Calculations on Ti4Mo3Ir (Pmmm) with DFT (PBEsol) yield a Debye temperature (elastic) of 326.3 K.

Calculations on KAgO2 (C2/m) with SevenNet-l3i5 (machine-learned potential) yield a Debye temperature (elastic) of 249.9 K.

With DFT (r2SCAN), we obtain for V$_{5}$InB$_{2}$ (Immm) a Debye temperature (elastic) of 489.2 K.

Calculations on Cu2SnSiO6 (Pmm2) with rVV10 (remark: not the ground state) yield a Debye temperature (elastic) of 354.1 K.

With DFT (PBEsol), we obtain for Cs6OPo2 (P-3m1) a Debye temperature (elastic) of 108.8 K.

With DFT (PBEsol), we obtain for AgBiOSe (P4/nmm) a Debye temperature (elastic) of 252.3 K.

Calculations on Sc$_{3}$TiIn$_{4}$ (I4/mmm) with DFT (PBEsol) yield a Debye temperature (elastic) of 335.5 K.

Calculations on RbMgAs (P4/nmm) with DFT (PBEsol) yield a Debye temperature (elastic) of 237.7 K.

Calculations on ordered Sn$_{0.25}$Si$_{0.75}$O$_{2}$ (C2/m) with DFT (PBEsol) yield a Debye temperature (elastic) of 897.6 K.

With HISS, we obtain for BeZn4S5 (I-4m2) a Debye temperature (elastic) of 414.4 K.

With DFT-LDA, we obtain for Cs$_{2}$Rb$_{2}$HgSb$_{2}$ (R-3m) a Debye temperature (elastic) of 100.5 K.

Calculations on ordered In$_{0.5}$Al$_{0.5}$P$_{0.5}$Sb$_{0.5}$ (P222$_{1}$) with PET-MAD-S 1.6 (machine-learned potential) yield a Debye temperature (elastic) of 277.7 K.

With DFT (r2SCAN), we obtain for ordered Cu$_{2}$Sn$_{0.5}$Si$_{0.5}$S$_{3}$ (Cm) a Debye temperature (elastic) of 337.0 K.

Calculations on Al$_{2}$CTe (P-4m2) with DFT (PBEsol) yield a Debye temperature (elastic) of 378.4 K.

With hybrid DFT (HSE06), we obtain for CaIrRh (Imma) a Debye temperature (elastic) of 331.9 K.

Calculations on Rb2SiH5F (I4mm) with DFT (r2SCAN) yield a Debye temperature (elastic) of 259.1 K.

Calculations on Sc$_{2}$S$_{3}$ (scandium sesquisulfide) (Immm) with DFT (r2SCAN) yield a Debye temperature (elastic) of 449.2 K.

With DFT (PBEsol), we obtain for NaLaScNbO$_{6}$ (R3) a Debye temperature (elastic) of 427.3 K.

With DFT (r2SCAN), we obtain for BaYAgSe$_{3}$ (Cmcm) a Debye temperature (elastic) of 226.4 K.

With DFT (r2SCAN), we obtain for LuScAl$_{4}$S$_{8}$ (C2/m) a Debye temperature (elastic) of 370.1 K.

With hybrid DFT (HSE06), we obtain for Y$_{2}$Ga (I4/mmm) a Debye temperature (elastic) of 293.0 K.

With hybrid DFT (HSE06), we obtain for Ni2AgAl3 (Cmmm) a Debye temperature (elastic) of 428.0 K.

Calculations on HfAl$_{2}$F$_{8}$ (C2/m) with DFT (r2SCAN) yield a Debye temperature (elastic) of 307.8 K.

With hybrid DFT (HSE06), we obtain for CuAg (P-6m2) a Debye temperature (elastic) of 252.5 K.

Calculations on KRhTe$_{2}$ (P-3m1) with DFT (PBEsol) yield a Debye temperature (elastic) of 226.0 K.